First-principles data

rhombohedral ErAl3(BO3)4 in R32, no. 155, temp. 300 K by DFT (r2SCAN) -> lattice thermal conductivity (a) 9.5 W/(m K), lattice thermal conductivity (b) 9.5 W/(m K), lattice thermal conductivity (c) 9.8 W/(m K)
monoclinic CaSbO2Cl in P21/m, no. 11 by r2SCAN+rVV10 -> density 4.07 g/cm³, energy above competing phases -40 meV/atom, cohesive energy 4.74 eV/atom
monoclinic titanium tin platinum selenide (TiSnPtSe6) in Cm, no. 8 by HSE06+D3(BJ) -> calculated band gap 0.8 eV
orthorhombic Tl3AtBr2 in Immm, no. 71 by r2SCAN+rVV10 -> field gradient Vzz (At) -6.21 ×10²¹ V/m², field gradient's asymmetry (At) 0.82, field gradient Vzz (Br) 1.10 ×10²¹ V/m², field gradient's asymmetry (Br) 0.55, quadrupole coupling size (Br) 8.22 MHz, highest NQR line (Br) 4.32 MHz
cubic Mg-Hf-Rh-Pd compound MgHfRhPd in F-43m, no. 216 by DFT (r2SCAN) -> unscreened plasma energy of free electrons 5.61 eV, lowest plasmon 13.41 eV, plasmonic quality −ε1/ε2 at 633 nm 0.40, sunlight absorbed by an opaque piece 39 %, daylight through a 10 nm film 47 %, mean interband ε2 from 800 to 2500 nm 31
orthorhombic Sc-Zr-Co compound Sc2ZrCo in Cmcm, no. 63 by DFT (r2SCAN) -> states at the Fermi level 0.81 per eV per atom
monoclinic Fe(SO4)2 in C2/m, no. 12 by r2SCAN+U+rVV10 -> volume 12 Å³/atom
orthorhombic CaGdCuSe2S in Cmcm, no. 63 by DFT (r2SCAN) -> band centre from the valence band top (filled shells, Se 4p) -2.58 eV, electrons per atom (filled shells, S 3p) 5.0, band centre from the valence band top (filled shells, S 3p) -3.45 eV